With PBEsol+SOC, we obtain for MnPdP [P4/nmm, #129] a total spin moment of 1.88 μB/formula unit.
Calculations on Ga2SnTe [I-42d, #122] with r2SCANh yield a total spin moment of 0.00 μB per formula unit.
Calculations on AgSnF7 [Cm, #8] with r²SCAN yield a total magnetic moment per formula unit of 0.00 μB.
Calculations on Pt2Co3Ni2Al7 [P2/m, #10] with PBEsol (remark: another spin order may be lower) yield a M_tot per f.u. of 1.64 Bohr magnetons.
With r²SCAN, we obtain for BaIn2 [P6/mmm] a total spin moment per formula unit of 0.00 μB.
Calculations on WMo3O8 [C2/m, #12] with r2SCAN+U yield a magnetic moment of 8.00 μB per formula unit.
With r2SCAN+U, we obtain for CsRbUCl6 [P-31c, #163] a total magnetic moment per formula unit of 2.00 μB.
With r²SCAN, we obtain for TiAgCuW [P4mm, #99] (remark: doubtful; another spin order may be lower) a total magnetic moment of 0.71 μB/formula unit.
With r²SCAN, we obtain for CoAuS2 [R-3m, #166] a net moment per formula unit of 0.00 μB.
With r2SCAN+rVV10, we obtain for RhO(OH) [Fdd2, #43] a total spin moment of 0.00 μB per formula unit.
With r²SCAN, we obtain for Mn9Rh9C2 [P42/m, #84] a total spin moment of 40.05 μB/formula unit.
With r²SCAN, we obtain for rock-salt YbO a total spin moment per formula unit of 0.00 μB.